| Compound | Space group | System | Functional | Remark | Result |
|---|---|---|---|---|---|
| HfSnPt2S8 | C2/m, monoclinic | - | rev-vdW-DF2 | - | density of states within about 0.4 eV of the Fermi level 0.191 states/eV per atom |
| beta-BaV2(P2O7)2 | - | neutral vacant barium site (Va_{Ba}), Ba-rich | r2SCAN+U | - | change of net moment -2 μB |
| Ti6Ga2O | P-3m1, trigonal | - | r²SCAN | without LO-TO splitting | highest zone-center phonon 495 cm⁻¹ |
| MnGa2I6Cl2 | C2/m, monoclinic | - | r2SCAN+U+rVV10 | - | hole mass (at 19° from [10−1]) 1.8 m_e; hole mass (along b) 2.5 m_e; hole mass (at 19° from [101]) 8.8 m_e |
| BaMg2AgAu4 | R-3m, rhombohedral | - | r²SCAN | - | electrons per atom (filled shells, Ba 5p) 6.0; band centre from the Fermi level (filled shells, Ba 5p) -13.72 eV; electrons per atom (filled shells, Ag 4d) 9.9; band centre from the Fermi level (filled shells, Ag 4d) -4.88 eV; electrons per atom (filled shells, Au 5d) 9.8; band centre from the Fermi level (filled shells, Au 5d) -4.60 eV |
| Mg2AlCr3S8 | R-3m, rhombohedral | - | r²SCAN | - | magnetic moment 0.00 μB per atom |
| CuCo4AlSe8 | F-43m, cubic | - | r²SCAN | - | electronic permittivity 16.0; ionic permittivity 0.59; refractive index 4.00; birefringence 0.000; reflectance below the gap 0.360; electronic polarisability 50.8 Å³ per formula unit |
| CsSb2S4 | P-1, triclinic | - | HSE06+D3 | - | volume 26.4 Å³ per atom |
| CaPt4P2 | P4_2/mnm, tetragonal | - | r²SCAN | - | colour CIELAB (L*) 78; colour CIELAB (a*) 0.00; colour CIELAB (b*) 9; colour CIELAB (C*) 9 |
| Pr6MoO12 | R-3, rhombohedral | - | r2SCAN shifted to the HSE06 gap | - | refractive index at long wavelengths 2.11; electronic permittivity 4.47; refractive index at 589 nm 2.19; birefringence at long wavelengths 0.045; birefringence at 589 nm 0.048; Abbe number 19 |
| CaSc2Se4 | P2/m, monoclinic | at 300 K | r2SCAN+rVV10 | - | median speed (heat carriers along the best direction) 1.8 km/s; median lifetime (heat carriers along the best direction) 10 ps |
| huntite-type NdGa3(BO3)4 | - | interstitial oxygen (O_{i}) | r2SCAN with HSE06 band edges | further charges may be stable | unpaired electrons (charge 0) 0.00; unpaired electrons (charge -1) 1; unpaired electrons (charge -2) 0.00 |